{"formula": "Sc₂MgGe₂", "sg": "P4/mbm", "xc": "DFT (r2SCAN)", "total magnetic moment [μB per formula unit]": 0.00}
{"formula": "Mg3MnSe2Te2", "sg": "R3m", "xc": "rSCAN", "remark": "not the ground state", "total magnetic moment [μB per formula unit]": 5.00}